Simulation summary

Within r2SCAN + SOC, p-type carriers in CaBi6O4(PO4)4 [P-1] is found to have a peak relaxation-time-normalized power factor at 300 K of 8.2 ×10¹⁰ W/(m K² s), a peak relaxation-time-normalized power factor at 600 K of 8.8 ×10¹⁰ W/(m K² s) and a peak relaxation-time-normalized power factor at 900 K of 9.7 ×10¹⁰ W/(m K² s).
P-type carriers in cubic pyrochlore calcium pyroniobate was studied in HSE06 + SOC, where its peak relaxation-time-normalized power factor at 300 K equals 15 ×10¹⁰ W/(m K² s), its peak relaxation-time-normalized power factor at 600 K equals 24 ×10¹⁰ W/(m K² s) and its peak relaxation-time-normalized power factor at 900 K equals 25 ×10¹⁰ W/(m K² s).
P-type carriers in Ca4Sb2Te [I-42d] was studied in r2SCAN + SOC, where its peak relaxation-time-normalized power factor at 300 K equals 3.6 ×10¹⁰ W/(m K² s), its peak relaxation-time-normalized power factor at 600 K equals 10 ×10¹⁰ W/(m K² s) and its peak relaxation-time-normalized power factor at 900 K equals 17 ×10¹⁰ W/(m K² s).
Within HSE06 + SOC, p-type carriers in Mg2HgCdSe4 [I-42m] is found to have a peak relaxation-time-normalized power factor at 300 K of 8.2 ×10¹⁰ W/(m K² s), a peak relaxation-time-normalized power factor at 600 K of 28 ×10¹⁰ W/(m K² s) and a peak relaxation-time-normalized power factor at 900 K of 48 ×10¹⁰ W/(m K² s).
Within r2SCAN + SOC, p-type carriers in Ba5TeS4 [C2/m] is found to have a peak relaxation-time-normalized power factor at 300 K of 6.4 ×10¹⁰ W/(m K² s), a peak relaxation-time-normalized power factor at 600 K of 12 ×10¹⁰ W/(m K² s) and a peak relaxation-time-normalized power factor at 900 K of 16 ×10¹⁰ W/(m K² s).
Conduction-band electrons in NaZnP [P4/nmm] was studied in r2SCAN + SOC, where its maximum power factor divided by relaxation time at 600 K with a Seebeck coefficient magnitude of at least 100 μV/K equals 14 ×10¹⁰ W/(m K² s) and its maximum power factor divided by relaxation time at 900 K with a Seebeck coefficient magnitude of at least 100 μV/K equals 23 ×10¹⁰ W/(m K² s).
P-type carriers in tin thiohypodiphosphate [R-3] was studied in HSE06 + SOC, where its peak relaxation-time-normalized power factor at 300 K equals 20 ×10¹⁰ W/(m K² s), its peak relaxation-time-normalized power factor at 600 K equals 40 ×10¹⁰ W/(m K² s) and its peak relaxation-time-normalized power factor at 900 K equals 55 ×10¹⁰ W/(m K² s).
P-type carriers in Sr5Bi3F [I4/mcm] was studied in HSE06 + SOC, where its peak relaxation-time-normalized power factor at 300 K equals 2.2 ×10¹⁰ W/(m K² s), its peak relaxation-time-normalized power factor at 600 K equals 6.4 ×10¹⁰ W/(m K² s) and its peak relaxation-time-normalized power factor at 900 K equals 12 ×10¹⁰ W/(m K² s).
Within HSE06 + SOC, electrons in AsS2 [P21] is found to have a maximum power factor divided by relaxation time at 300 K with a Seebeck coefficient magnitude of at least 100 μV/K of 6.8 ×10¹⁰ W/(m K² s).
Electrons in AgCuZnSnSe4 [I-4] was studied in HSE06 + SOC, where its peak relaxation-time-normalized power factor at 300 K equals 3.0 ×10¹⁰ W/(m K² s), its peak relaxation-time-normalized power factor at 600 K equals 10 ×10¹⁰ W/(m K² s) and its peak relaxation-time-normalized power factor at 900 K equals 20 ×10¹⁰ W/(m K² s).
Within r2SCAN + SOC, p-type carriers in calcium titanate [Imma] is found to have a peak relaxation-time-normalized power factor at 300 K of 13 ×10¹⁰ W/(m K² s), a peak relaxation-time-normalized power factor at 600 K of 40 ×10¹⁰ W/(m K² s) and a peak relaxation-time-normalized power factor at 900 K of 62 ×10¹⁰ W/(m K² s).
P-type carriers in Ba3SrS4 [Cmmm] was studied in r2SCAN + SOC, where its peak relaxation-time-normalized power factor at 300 K equals 27 ×10¹⁰ W/(m K² s), its peak relaxation-time-normalized power factor at 600 K equals 64 ×10¹⁰ W/(m K² s) and its peak relaxation-time-normalized power factor at 900 K equals 84 ×10¹⁰ W/(m K² s).